Calculated properties

When Cs2TeN2 (R-3m) is calculated with MS-PBEl, the calculated minimum direct band gap is 1.603 eV. When a (02-21)-oriented surface of ZnIn22SnO32 (#160) is calculated with r2SCAN+rVV10, the surface energy is 0.6 J m⁻². When a (010)-oriented surface of BaVN2 (#64) (terminated by Ba over N) is calculated with r²SCAN, the surface energy is 0.5 J m⁻². We ran GGA-PBEsol on MgZn2S3 (#156) and found that its lowest zone-center optical phonon frequency (negative if imaginary) is 56.58 1/cm, its isotropic average of the lattice thermal conductivity tensor at 300 K is 16.55 W m-1 K-1, its 300 K lattice thermal conductivity (LTC) transverse to the c axis is 18.23 W m-1 K-1, its phonon thermal conductivity along the c-axis at 300 K is 13.19 W m-1 K-1 and its average κ_L at 300 K (isotopically pure) is 17.26 W m-1 K-1. We ran r²SCAN on ordered Y3Zn0.5Cd0.5N (#123) (1 + 1 superlattice) and found that its D(E) averaged from about 0.4 eV below to about 0.4 eV above E_F is 0.873 states/eV per atom. We ran r2SCAN+SOC on positive charge carriers (holes) in BiAlO3 (#54) and found that its maximum PF/τ at 300 K is 12 ×10¹⁰ W/(m K² s), its maximum PF/τ at 600 K is 29 ×10¹⁰ W/(m K² s) and its maximum PF/τ at 900 K is 40 ×10¹⁰ W/(m K² s). We ran r²SCAN on Ca4InSi3 (#25) and found that its average Bader volume per Ca atom is 15.4 Å³, its average Bader volume per In atom is 38.2 Å³ and its average Bader volume per Si atom is 35.0 Å³. We ran r2SCAN+U+rVV10 on PbFeBr5 (#15) and found that its Fe–Br nearest-neighbor distance is 2.36 Å and its Pb–Br nearest-neighbor distance is 2.90 Å. We ran r²SCAN on CdBeSe2 (Pmc21) and found that its average LO phonon energy is 34 meV. When a (0001)-oriented surface of NaTmS2 (#166) (terminated by half a layer of Na over S) is calculated with r²SCAN, the surface energy is 0.6 J m⁻². When CaMgAgGa (#216) is calculated with HSE (remark: doubtful: it includes the strain energy of another functional's geometry), the heat of formation is -0.3 eV atom⁻¹. We ran r2SCAN+rVV10 on C20H17N3 (#4) and found that its electron DOS mass m_de is 7.1 m_e, its effective conduction band density of states (300 K) is 4.8e+20 cm^-3, its splitting between the lowest and second-lowest conduction bands is 0.00 eV, its effective mass (holes) is 6.5 m_e, its density of states effective mass of holes is 5.6 m_e and its effective valence band density of states (300 K) is 3.3e+20 cm^-3. We ran r2SCAN+rVV10 on strontium trisulfide (SrS3) (#41) and found that its total magnetic moment per atom is 0.0 μ_B/atom. When Rh5Pt (#123) is calculated with r²SCAN, the heat of formation is 0.0 eV atom⁻¹. When tetragonal Si3Ge(112) [diamond structure (110)] covered by cubic YMg(110) is calculated with r2SCAN+rVV10 (remark: this method failed a lab check: work of separation), the work per unit area to separate the interface into two free surfaces is 2.99 J m⁻². We ran r²SCAN on Ti3CoIr2 (Cmmm) and found that its total magnetic moment per atom is 0.0 μ_B/atom.